Simulation summary

When Ca2GaPt3Si4 (P-4m2) is calculated with r2SCAN, the reflectance (450 nm) is 46 %, the reflectance (550 nm) is 44 %, the reflectance (633 nm) is 60 % and the reflectance (650 nm) is 61 %. We ran the Bethe-Salpeter equation (on r2SCAN's bands) on K(BF4)Xe2 (I-4) and found that its binding energy of the lowest singlet exciton by the Bethe-Salpeter equation is 1.820 eV, its height of the lowest singlet exciton above the lowest triplet is 228.7 meV, its best-polarised oscillator strength of the first bright exciton is 6.9 per nm³, its total oscillator strength of the first bright exciton is 4.60 per nm³, its separation of the lowest singlet from the first that isn't dark is 0.000 meV and its height of the first bright exciton above the lowest singlet is 0.000 meV. We ran r2SCAN + SOC on electrons in Sr8CaP6 (R-3) (remark: The undoped crystal's own electrons and holes change the coefficient by 10 μV/K or more up to 10¹⁸ per cm³ at 900 K, and the second set's often at heavier doping and lower temperature too. Those values hang on the gap, and on giving electrons and holes the same relaxation time. r2SCAN usually makes a gap too narrow. HSE06 gives these bands a gap of 1.23 eV) and found that its Seebeck coefficient at 300 K (doping 1e+18 per cm³) is -452 μV/K, its Seebeck coefficient at 300 K (doping 1e+19 per cm³) is -259 μV/K, its Seebeck coefficient at 300 K (doping 1e+20 per cm³) is -97 μV/K and its Seebeck coefficient at 300 K (doping 1e+21 per cm³) is -24 μV/K. We ran HSE12 on AgAl2Au3Hg2Sc8 (Cm) (remark: doubtful: it includes the strain energy of another functional's geometry) and found that its energy of mixing from Sc4Ag2HgAl and Sc4Au2HgAl in the R-3m structure is -2.011 meV/atom. We ran r2SCAN with HSE06 band edges on the α-Ga2O3(0001)–Au5Sn interface (remark: this method failed its lab check) and found that its electron barrier is 1.63 eV and its hole barrier is 3.00 eV. We ran HSE06 on Li in an interstitial position (Li_i) in alpha-quartz O2Si (remark: the host may rearrange around Li_i(-1)) and found that its metastable transition level above valence band (0/-1) is 6.10 eV and its metastable transition level below conduction band (0/-1) is 1.69 eV. When AsH2O4Tl (I-42d) is calculated with r2SCAN + SOC, the valence spin splitting is 0.00 meV and the conduction spin splitting is 6 meV. We ran PBEsol on ordered Mg0.5Hg0.5S (R3m) and found that its lowest optical phonon at the zone centre (negative if imaginary) is 43.02 cm⁻¹.